Computed values

When Sr2Ag3In4Al in P-4m2 is calculated with DFT-r2SCAN, the energy above hull is 53 meV/atom, the cohesive energy is 2.88 eV/atom, the states at Fermi level is 0.42 per eV per atom, the unenhanced Sommerfeld coefficient is 9.9 mJ/(mol K²) and the density is 6.49 g/cm³. We ran DFT-r2SCAN on Ca3Cu2In3 in C2/m and found that its energy above hull is 56 meV/atom, its cohesive energy is 3.04 eV/atom, its states at Fermi level is 0.49 per eV per atom, its unenhanced Sommerfeld coefficient is 9.28 mJ/(mol K²) and its density is 5.01 g/cm³.